Q: What does r2SCAN+rVV10 give for triclinic Au(SeO3)Cl (P-1, no. 2)?
A: The electron mass (at 3° from b) is 0.59 m_e, the electron mass (at 28° from [10−1]) is 1.8 m_e and the electron mass (at 24° from [101]) is 7.0 m_e.

Task: estimate the r²SCAN result for α-AlF3 (R-3c) (at 300 K).
Answer: frequency below which heat is carried (50%) 162 cm-1 and frequency below which heat is carried (90%) 407 cm-1

Q: What does PBEsol+SOC give for tetragonal ZrPd (P4/nmm, no. 129)?
A: The volume is 18 Å³/atom.

Task: estimate the r²SCAN result for orthorhombic Ga3AlP2Sb2 (Cmm2, no. 35).
Answer: density 4.604 g/cm³, mean distance to the nearest neighbour 2.467 Å, lattice constant a 8.192 Å, lattice constant b 8.193 Å, lattice constant c 5.821 Å and mean distance from the Sb site to its 4 nearest neighbours 2.606 Å